DFT results

## Cr(110)/1L α-In2Se3 (octahedral In down) junction
r²SCAN+rVV10 results
remark: the sheet didn't stay whole
unrelaxed work of separation: 5.86 J/m²
spacing: 1.85 Å
work function of the contact: 5.01 eV
change of vacuum level on adding the sheet: -0.367 eV